Computed values

Within GGA-PBEsol, CsRb2NbSe3Te [Cm] (+1% strain applied along the [010] axis) is found to have a frequency of the lowest Γ-point optical mode (negative values denote imaginary frequencies) of 31.08 1/cm.
Within HSE06 hybrid DFT, Ba3Fe2TcO9 [P-3m1] is found to have a calculated E_gap of 1.16 eV.
Li2P4S11 [C2] was studied in r2SCAN meta-GGA, where its ρ_calc equals 2.07 g cm⁻³ and its atomisation energy per atom equals 3.37 eV atom⁻¹.
Within HSE06 hybrid DFT, CdZn2Te3 [Cc] (-1.5% equibiaxial strain in (001)) is found to have a calculated E_gap of 1.99 eV.
NaMg6InO8 [Fm-3m] was studied in r2SCANh, where its ΔEf equals -2.63 eV atom⁻¹.
SrZnAs2O7 [P21/c] was studied in r2SCAN meta-GGA, where its vibrational Helmholtz energy A_vib at 50 K equals 71 meV per atom, its vibrational Helmholtz energy A_vib at 100 K equals 69 meV per atom, its vibrational Helmholtz energy A_vib at 200 K equals 58 meV per atom, its vibrational Helmholtz energy A_vib at 298 K equals 40 meV per atom, its vibrational Helmholtz energy A_vib at 600 K equals -50 meV per atom and its vibrational Helmholtz energy A_vib at 1000 K equals -224 meV per atom.
Electrons in PtS2 [R-3m] was studied in r2SCAN+SOC (remark: The undoped crystal's own electrons and holes change the coefficient by 10 μV/K or more up to 10¹⁸ per cm³ at 900 K, and the second set's often at heavier doping and lower temperature too. Those values hang on the gap, and on giving electrons and holes the same relaxation time. r2SCAN usually makes a gap too narrow. HSE06 gives these bands a gap of 1.55 eV), where its Seebeck coefficient at 600 K and a carrier concentration of 1e+18 cm⁻³ equals -720 uV/K, its Seebeck coefficient at 600 K and a carrier concentration of 1e+19 cm⁻³ equals -522 uV/K, its Seebeck coefficient at 600 K and a carrier concentration of 1e+20 cm⁻³ equals -326 uV/K and its Seebeck coefficient at 600 K and a carrier concentration of 1e+21 cm⁻³ equals -147 uV/K.
a film of NiGe on Cd2SeTe(110) was studied in r2SCAN meta-GGA, where its interfacial energy equals 1.07 J/m^2.
Within GGA-PBEsol, NaCu2VS4 [P-42m] (-1.2% strain applied along the [110] axis) is found to have an energy difference ΔE with respect to the unstrained lattice of 0.586 meV per atom and a uniaxial stress σ (positive in tension) of -0.576 GPa.
Within r2SCAN+U, NiTi(PO4)2 [R3] is found to have a modulus of rigidity of 63.7 GPa, an E-modulus of 166 GPa, a Poisson coefficient of 0.31, a ρ_calc of 3.44 g cm⁻³, an incompressibility K of 142 GPa and a universal anisotropy of 0.07.
ZnInAsSe [R3m] was studied in HSE06 hybrid DFT, where its volume equals 26.1 Å^3/atom.
Within GGA-PBEsol, Y2TiInN [P4/mmm] is found to have a transverse elastic wave velocity in the polycrystal of 3.341 km s⁻¹ and a Debye temperature from elastic constants of 411.4 K.